DFT results

Ni2HfP2 (space group P-3m1) was studied in PBEsol+DMFT, where its Sommerfeld constant equals 11.240 mJ/(mol K²). Ni5Ru (space group Amm2) (+3.6% (010) biaxial strain) was studied in PBEsol+DMFT, where its Sommerfeld constant equals 68.88 mJ/(mol K²).